## manganese monogermanide (MnGe) (P6/mmm)
PBEsol+DMFT results
largest lasting moment of a d shell in the paramagnet: 1.813 μB
largest instantaneous moment of a d shell: 2.543 μB

## VB2F8 (C2/m), O substituting for F (site 3 of 3), 6.25% O
PBEsol+DMFT results
largest lasting moment of a d shell in the paramagnet: 2.985 μB
largest instantaneous moment of a d shell: 3.005 μB

## LaY2Fe8Ni (R3m)
PBEsol+DMFT results
largest lasting moment of a d shell in the paramagnet: 1.941 μB
largest instantaneous moment of a d shell: 2.428 μB
mass enhancement of the quasiparticles: 3.622

## Sr2MnO2Cl2 (I4/mmm), +0.8% uniaxial strain along [001]
PBEsol+DMFT results
largest lasting moment of a d shell in the paramagnet: 4.789 μB
largest instantaneous moment of a d shell: 4.811 μB

## TiAl3-type VPt3, substitutional indium on the vanadium site, 1 in 9
PBEsol+DMFT results
largest lasting moment of a d shell in the paramagnet: 0.660 μB
largest instantaneous moment of a d shell: 1.980 μB

## KMnCl3 (Pm-3m), -1% biaxial strain in the (111) plane
PBEsol+DMFT results
largest lasting moment of a d shell in the paramagnet: 4.849 μB
largest instantaneous moment of a d shell: 4.864 μB

## MnFe5Ni (R3m)
PBEsol+DMFT results
largest lasting moment of a d shell in the paramagnet: 1.023 μB
largest instantaneous moment of a d shell: 2.117 μB
mass enhancement of the quasiparticles: 2.071

## TiNiSi-type MnCoGe
PBEsol+DMFT results
largest lasting moment of a d shell in the paramagnet: 3.261 μB
largest instantaneous moment of a d shell: 3.471 μB

## CrRh4NiAl2 (P4/mmm), on the lattice of CrRh4NiGa2
PBEsol+DMFT results
largest lasting moment of a d shell in the paramagnet: 2.879 μB
largest instantaneous moment of a d shell: 3.237 μB

## MnFe3Co2Ni2 (Amm2)
PBEsol+DMFT results
largest lasting moment of a d shell in the paramagnet: 1.821 μB
largest instantaneous moment of a d shell: 2.640 μB

## Ti2InN (R3m), on the lattice of Hf2InN
PBEsol+DMFT results
largest lasting moment of a d shell in the paramagnet: 0.151 μB
largest instantaneous moment of a d shell: 1.572 μB
mass enhancement of the quasiparticles: 1.248

## V2MoSe6 (P-1)
PBEsol+DMFT results
largest lasting moment of a d shell in the paramagnet: 0.487 μB
largest instantaneous moment of a d shell: 1.895 μB
mass enhancement of the quasiparticles: 1.364

## TaCoSi (P42/mmc)
PBEsol+DMFT results
largest lasting moment of a d shell in the paramagnet: 0.118 μB
largest instantaneous moment of a d shell: 1.408 μB
mass enhancement of the quasiparticles: 1.156

## La3RhPt2In3 (P31m), Sn substituting for In, 1 in 9
PBEsol+DMFT results
largest lasting moment of a d shell in the paramagnet: 0.059 μB
largest instantaneous moment of a d shell: 1.159 μB

## 1T-titanium ditelluride, -2% biaxial strain in the (11-20) plane
PBEsol+DMFT results
largest lasting moment of a d shell in the paramagnet: 0.105 μB
largest instantaneous moment of a d shell: 1.554 μB
mass enhancement of the quasiparticles: 1.152

## Ti2Fe2IrRhAl2 (P-4m2), neutral iridium vacancy, 32-atom cell
PBEsol+DMFT results
largest lasting moment of a d shell in the paramagnet: 0.365 μB
largest instantaneous moment of a d shell: 1.732 μB

## inverse Heusler Mn2CoGe, -0.75% biaxial strain in the (001) plane
PBEsol+DMFT results
largest lasting moment of a d shell in the paramagnet: 2.766 μB
largest instantaneous moment of a d shell: 3.092 μB

## RbCoS2 (R-3m)
PBEsol+DMFT results
largest lasting moment of a d shell in the paramagnet: 0.000 μB
largest instantaneous moment of a d shell: 1.275 μB

## Ta3Ru3AgAl (Pmm2)
PBEsol+DMFT results
largest lasting moment of a d shell in the paramagnet: 0.141 μB
largest instantaneous moment of a d shell: 1.561 μB
mass enhancement of the quasiparticles: 1.123

## Pb2NiF6 (P-3m1), on the lattice of Ba2NiF6
PBEsol+DMFT results
largest lasting moment of a d shell in the paramagnet: 1.926 μB
largest instantaneous moment of a d shell: 1.945 μB

## Mo2RhPt (Cmmm), +2.25% shear strain between [100] and [010]
PBEsol+DMFT results
largest lasting moment of a d shell in the paramagnet: 0.157 μB
largest instantaneous moment of a d shell: 1.774 μB
mass enhancement of the quasiparticles: 1.136

## Co2Al2Si (P-3m1), -2% uniaxial strain along [0001]
PBEsol+DMFT results
largest lasting moment of a d shell in the paramagnet: 0.108 μB
largest instantaneous moment of a d shell: 1.309 μB
mass enhancement of the quasiparticles: 1.263

## kotulskite (PdTe) (P63/mmc), -2.4% biaxial strain in the (10-10) plane
PBEsol+DMFT results
largest lasting moment of a d shell in the paramagnet: 0.029 μB
largest instantaneous moment of a d shell: 0.741 μB
mass enhancement of the quasiparticles: 1.030

## B2 TiCo (Pm-3m)
PBEsol+DMFT results
largest lasting moment of a d shell in the paramagnet: 0.491 μB
largest instantaneous moment of a d shell: 1.625 μB
mass enhancement of the quasiparticles: 1.710

## LiFeHfSnO6 (R3), on the lattice of LiFeHfTiO6
PBEsol+DMFT results
largest lasting moment of a d shell in the paramagnet: 4.693 μB
largest instantaneous moment of a d shell: 4.721 μB